Simulation summary

When Ba4FeTaO8 (Cmmm) is calculated with r2SCAN+U, the average on-site IFC (Ba) is 112 N/m, the average on-site IFC (Fe) is 197 N/m, the average on-site IFC (Ta) is 475 N/m and the average on-site IFC (O) is 146 N/m. We ran r2SCAN shifted to the HSE06 gap on Na4Sc3NpSe8 (R-3m) and found that its calculated energy difference ΔE (absorption onset minus band gap) is 0.04 eV, its threshold energy for direct absorption of 10 per micrometer is 2.26 eV, its 589 nm absorption coefficient due to k-conserving transitions is 4.1 per μm and its ideal PCE at 0.5 μm absorber thickness (direct transitions only) is 27.7 %.